[r2SCAN] Mo3NbTa4 (space group No. 47) (remark: metallic, and in good metals electrons carry most of the heat): B/G = 3.96, speed of longitudinal sound waves = 4.70 km s⁻¹, transverse elastic wave velocity vt = 2.05 km s⁻¹, Debye sound velocity vD = 2.31 km s⁻¹, ΘD = 268 K, κ_min = 0.74 W/(m K)
[r2SCAN] NPr3S3 (space group No. 62): B/G = 1.83, speed of longitudinal sound waves = 4.30 km s⁻¹, transverse elastic wave velocity vt = 2.42 km s⁻¹, Debye sound velocity vD = 2.69 km s⁻¹, ΘD = 278 K, κ_min = 0.61 W/(m K)
[r2SCAN] CaV2O6 (calcium metavanadate) (space group No. 12): B/G = 1.43, speed of longitudinal sound waves = 5.80 km s⁻¹, transverse elastic wave velocity vt = 3.49 km s⁻¹, Debye sound velocity vD = 3.86 km s⁻¹, ΘD = 498 K, κ_min = 1.3 W/(m K)
[r2SCAN] BiPdSnO6 (space group P-31c) (remark: metallic, and in good metals electrons carry most of the heat): B/G = 2.09, speed of longitudinal sound waves = 5.61 km s⁻¹, transverse elastic wave velocity vt = 3.03 km s⁻¹, Debye sound velocity vD = 3.38 km s⁻¹, ΘD = 433 K, κ_min = 1.2 W/(m K)
[r2SCAN] Ca4In16Ni3 (space group No. 123) (remark: metallic, and in good metals electrons carry most of the heat): B/G = 1.99, speed of longitudinal sound waves = 3.76 km s⁻¹, transverse elastic wave velocity vt = 2.06 km s⁻¹, Debye sound velocity vD = 2.30 km s⁻¹, ΘD = 240 K, κ_min = 0.54 W/(m K)
[r2SCAN] Pb2SiS4 (lead thiosilicate) (space group No. 14): B/G = 1.67, speed of longitudinal sound waves = 2.58 km s⁻¹, transverse elastic wave velocity vt = 1.49 km s⁻¹, Debye sound velocity vD = 1.65 km s⁻¹, ΘD = 166 K, κ_min = 0.35 W/(m K)
[r2SCAN] CaY2Ag6 (space group P6/mmm) (remark: metallic, and in good metals electrons carry most of the heat): B/G = 3.60, speed of longitudinal sound waves = 3.54 km s⁻¹, transverse elastic wave velocity vt = 1.59 km s⁻¹, Debye sound velocity vD = 1.80 km s⁻¹, ΘD = 190 K, κ_min = 0.47 W/(m K)
[r2SCAN] Ca6LaZn2 (space group No. 12) (remark: metallic, and in good metals electrons carry most of the heat): B/G = 1.82, speed of longitudinal sound waves = 3.82 km s⁻¹, transverse elastic wave velocity vt = 2.15 km s⁻¹, Debye sound velocity vD = 2.40 km s⁻¹, ΘD = 219 K, κ_min = 0.43 W/(m K)
[r2SCAN] Ba4O12RhTi3 (space group No. 156) (remark: metallic, and in good metals electrons carry most of the heat): B/G = 1.82, speed of longitudinal sound waves = 6.11 km s⁻¹, transverse elastic wave velocity vt = 3.44 km s⁻¹, Debye sound velocity vD = 3.83 km s⁻¹, ΘD = 482 K, κ_min = 1.3 W/(m K)
[r2SCAN] Rh4Si3Sb (space group Pm) (remark: metallic, and in good metals electrons carry most of the heat): B/G = 2.14, speed of longitudinal sound waves = 5.90 km s⁻¹, transverse elastic wave velocity vt = 3.16 km s⁻¹, Debye sound velocity vD = 3.53 km s⁻¹, ΘD = 425 K, κ_min = 1.1 W/(m K)
[r2SCAN] BaCaPb (space group No. 62): B/G = 1.49, speed of longitudinal sound waves = 3.10 km s⁻¹, transverse elastic wave velocity vt = 1.84 km s⁻¹, Debye sound velocity vD = 2.04 km s⁻¹, ΘD = 179 K, κ_min = 0.33 W/(m K)
[r2SCAN] As2GaNi8 (space group No. 71) (remark: metallic, and in good metals electrons carry most of the heat): B/G = 2.79, speed of longitudinal sound waves = 5.61 km s⁻¹, transverse elastic wave velocity vt = 2.77 km s⁻¹, Debye sound velocity vD = 3.11 km s⁻¹, ΘD = 408 K, κ_min = 1.2 W/(m K)
[r2SCAN] BaCa6V4O17 (space group R-3m): B/G = 2.35, speed of longitudinal sound waves = 6.30 km s⁻¹, transverse elastic wave velocity vt = 3.28 km s⁻¹, Debye sound velocity vD = 3.67 km s⁻¹, ΘD = 452 K, κ_min = 1.2 W/(m K)
[r2SCAN+rVV10] CH4Co2O7P2 (space group No. 15): B/G = 2.45, speed of longitudinal sound waves = 6.33 km s⁻¹, transverse elastic wave velocity vt = 3.25 km s⁻¹, Debye sound velocity vD = 3.64 km s⁻¹, ΘD = 500 K, κ_min = 1.5 W/(m K)
[r2SCAN] AsBiPd5 (space group No. 123) (remark: metallic, and in good metals electrons carry most of the heat): B/G = 5.61, speed of longitudinal sound waves = 3.91 km s⁻¹, transverse elastic wave velocity vt = 1.48 km s⁻¹, Debye sound velocity vD = 1.68 km s⁻¹, ΘD = 195 K, κ_min = 0.58 W/(m K)
[r2SCAN] CaPd(CO3)2 (space group R-3): B/G = 2.68, speed of longitudinal sound waves = 6.18 km s⁻¹, transverse elastic wave velocity vt = 3.08 km s⁻¹, Debye sound velocity vD = 3.46 km s⁻¹, ΘD = 457 K, κ_min = 1.4 W/(m K)
[r2SCAN] La3Sn2Y (space group No. 72) (remark: metallic, and in good metals electrons carry most of the heat): B/G = 2.05, speed of longitudinal sound waves = 3.59 km s⁻¹, transverse elastic wave velocity vt = 1.96 km s⁻¹, Debye sound velocity vD = 2.18 km s⁻¹, ΘD = 201 K, κ_min = 0.40 W/(m K)
[r2SCAN] Ca6N2Se3 (space group R-3c): B/G = 1.41, speed of longitudinal sound waves = 5.61 km s⁻¹, transverse elastic wave velocity vt = 3.39 km s⁻¹, Debye sound velocity vD = 3.75 km s⁻¹, ΘD = 399 K, κ_min = 0.88 W/(m K)
[r2SCAN] Ti3Nb2Zn3 (space group Immm) (remark: metallic, and in good metals electrons carry most of the heat): B/G = 2.91, speed of longitudinal sound waves = 5.24 km s⁻¹, transverse elastic wave velocity vt = 2.54 km s⁻¹, Debye sound velocity vD = 2.86 km s⁻¹, ΘD = 336 K, κ_min = 0.90 W/(m K)
[r2SCAN] K4GeO4 (potassium orthogermanate) (space group No. 2): B/G = 2.90, speed of longitudinal sound waves = 4.48 km s⁻¹, transverse elastic wave velocity vt = 2.18 km s⁻¹, Debye sound velocity vD = 2.45 km s⁻¹, ΘD = 276 K, κ_min = 0.71 W/(m K)
[r2SCAN+rVV10] anti-CdCl2-type cesium monoxide: B/G = 2.29, speed of longitudinal sound waves = 2.16 km s⁻¹, transverse elastic wave velocity vt = 1.13 km s⁻¹, Debye sound velocity vD = 1.27 km s⁻¹, ΘD = 119 K, κ_min = 0.25 W/(m K)
[r2SCAN+rVV10] ordered In0.125Ga0.875Sb (space group No. 216): B/G = 1.67, speed of longitudinal sound waves = 4.17 km s⁻¹, transverse elastic wave velocity vt = 2.41 km s⁻¹, Debye sound velocity vD = 2.67 km s⁻¹, ΘD = 258 K, κ_min = 0.53 W/(m K)
[r2SCAN] CuIn2Sc3 (space group No. 123) (remark: metallic, and in good metals electrons carry most of the heat): B/G = 1.79, speed of longitudinal sound waves = 4.88 km s⁻¹, transverse elastic wave velocity vt = 2.76 km s⁻¹, Debye sound velocity vD = 3.07 km s⁻¹, ΘD = 334 K, κ_min = 0.77 W/(m K)
[r2SCAN] AgAu3Ba2Ga4 (space group No. 115) (remark: metallic, and in good metals electrons carry most of the heat): B/G = 3.69, speed of longitudinal sound waves = 3.16 km s⁻¹, transverse elastic wave velocity vt = 1.41 km s⁻¹, Debye sound velocity vD = 1.59 km s⁻¹, ΘD = 167 K, κ_min = 0.41 W/(m K)
[r2SCAN] Nd2TiO5 (space group Pnma): B/G = 2.27, speed of longitudinal sound waves = 6.10 km s⁻¹, transverse elastic wave velocity vt = 3.21 km s⁻¹, Debye sound velocity vD = 3.59 km s⁻¹, ΘD = 435 K, κ_min = 1.2 W/(m K)
[r2SCAN] ordered Mg0.6Zn0.4 (space group No. 136) (remark: metallic, and in good metals electrons carry most of the heat): B/G = 1.98, speed of longitudinal sound waves = 5.00 km s⁻¹, transverse elastic wave velocity vt = 2.75 km s⁻¹, Debye sound velocity vD = 3.07 km s⁻¹, ΘD = 344 K, κ_min = 0.83 W/(m K)
[r2SCAN+rVV10] Ag4Cl9Rb3 (space group No. 166) (remark: metallic, and in good metals electrons carry most of the heat): B/G = 3.67, speed of longitudinal sound waves = 3.37 km s⁻¹, transverse elastic wave velocity vt = 1.51 km s⁻¹, Debye sound velocity vD = 1.70 km s⁻¹, ΘD = 170 K, κ_min = 0.40 W/(m K)
[r2SCAN] Cu4Pt5Zn (space group No. 123) (remark: metallic, and in good metals electrons carry most of the heat): B/G = 3.18, speed of longitudinal sound waves = 4.36 km s⁻¹, transverse elastic wave velocity vt = 2.05 km s⁻¹, Debye sound velocity vD = 2.31 km s⁻¹, ΘD = 288 K, κ_min = 0.83 W/(m K)
[r2SCAN+rVV10] Ag2RbS4Sb (space group No. 154): B/G = 2.64, speed of longitudinal sound waves = 3.60 km s⁻¹, transverse elastic wave velocity vt = 1.80 km s⁻¹, Debye sound velocity vD = 2.02 km s⁻¹, ΘD = 203 K, κ_min = 0.45 W/(m K)
[r2SCAN] Bi2InO6Y (space group No. 14): B/G = 2.28, speed of longitudinal sound waves = 5.08 km s⁻¹, transverse elastic wave velocity vt = 2.67 km s⁻¹, Debye sound velocity vD = 2.99 km s⁻¹, ΘD = 366 K, κ_min = 0.98 W/(m K)
[r2SCAN+rVV10] Ge2La6SbSe3 (space group No. 12) (remark: metallic, and in good metals electrons carry most of the heat): B/G = 1.70, speed of longitudinal sound waves = 4.34 km s⁻¹, transverse elastic wave velocity vt = 2.49 km s⁻¹, Debye sound velocity vD = 2.77 km s⁻¹, ΘD = 264 K, κ_min = 0.53 W/(m K)
[r2SCAN] GaMnPd5 (space group No. 123) (remark: metallic, and in good metals electrons carry most of the heat): B/G = 3.26, speed of longitudinal sound waves = 4.59 km s⁻¹, transverse elastic wave velocity vt = 2.14 km s⁻¹, Debye sound velocity vD = 2.41 km s⁻¹, ΘD = 288 K, κ_min = 0.79 W/(m K)